Computed values

crystal; symmetry; method; result
BaBiO(BO3); C2/m; r²SCAN; cell volume (28 atoms) 438.8 Å³
Ti2Al; I4/mmm; r²SCAN; "cell volume 99.45 Å³; number of atoms in the cell 6; volume per atom 16.58 Å³"
Li₂MnTa₂O₇; No. 63; PBE+U; cell volume (Z = 4) 554.4 Å³
Sc₂TiCo₃; No. 10; PBEsol; "cell volume 83.64 Å³; number of formula units Z 1"
1T-PtSe₂; -; rVV10; "cell volume 64.82 Å³; number of atoms in the cell 3"
LiGaGe-type LiZnSb; -; r²SCAN; "cell volume (Z = 2) 121.3 Å³; volume per atom 20.22 Å³"
Sn₂Sb₂Te₄Se; No. 8; MACE-MPA-0 (machine-learned potential); cell volume (Z = 2) 609.4 Å³
BAlP₂; No. 156; PBEsol; cell volume (Z = 1) 63.15 Å³
IrCu; Pm-3m; PBEsol; "cell volume 25.41 Å³; number of atoms in the cell 2"
K₂(BF₄)F₂; No. 8; r2SCAN+rVV10; "cell volume 252.4 Å³; number of atoms in the cell 18"
Sr₃GaN₃; No. 176; HSE06; "cell volume 267.5 Å³; number of atoms in the cell 14"
MgCd₂Hg₂Se₅; No. 160; LDA; "cell volume (hexagonal axes) 823.7 Å³; number of atoms in the cell 30"
LaYTiO₅; No. 14; r²SCAN; "cell volume 919.7 Å³; number of atoms in the cell 64"
CoCu2; I4/mmm; PBE; "cell volume 69.60 Å³; number of formula units Z 2"
Ag₂CuSn; No. 225; PBEsol; "cell volume 269.1 Å³; number of atoms in the cell 16; volume per atom 16.82 Å³"
Ge3Sb2S6; R3m; rVV10; cell volume (hexagonal axes, Z = 3) 777.5 Å³
La₃In₃AlGe₂; No. 189; r²SCAN; "cell volume (9 atoms) 229.3 Å³; volume per atom 25.48 Å³"
ScPO4·2H2O; P21/c; r²SCAN; "cell volume 497.3 Å³; number of formula units Z 4"
AuCd; P4/mmm; TM; "cell volume (Z = 1) 36.68 Å³; volume per atom 18.34 Å³"
Nb₃B₃C; No. 63; r²SCAN; "cell volume 293.4 Å³; number of formula units Z 4"
SiF₄; No. 217; r2SCAN+rVV10; "cell volume 144.1 Å³; number of formula units Z 2"
WMoS₂Se₂; No. 187; PBE+D3(BJ); "cell volume 110.8 Å³; number of formula units Z 1"
Pb3SSe2; C2/m; PET-MAD-S 1.6 (machine-learned potential); cell volume (12 atoms) 343.5 Å³
Ga₄SiGeSe₂; No. 82; PBEsol+D3(BJ); "cell volume 367.0 Å³; number of formula units Z 2"
SrCd₂Sb₂; No. 164; r2SCAN+rVV10; "cell volume 151.1 Å³; number of formula units Z 1"
BaSn₂As₂; No. 166; r2SCAN+rVV10; "cell volume (hexagonal axes) 438.2 Å³; number of formula units Z 3"
CuBSSe; No. 9; r²SCAN; cell volume (Z = 4) 246.6 Å³
VNiCoGa; No. 216; SevenNet-l3i5 (machine-learned potential); "cell volume (16 atoms) 192.2 Å³; volume per atom 12.01 Å³"
Cd(C4H4N2)(SCN)2; C2/m; r2SCAN+D4; "cell volume 468.2 Å³; number of atoms in the cell 34"
AlBNP; No. 187; PET-MAD-S 1.6+D3(BJ) (machine-learned potential); "cell volume 59.08 Å³; number of atoms in the cell 4"
Rh; No. 225; PBEsol; cell volume (4 atoms) 54.00 Å³
RbNdTa₂O₆; No. 6; r²SCAN; cell volume (70 atoms) 1058 Å³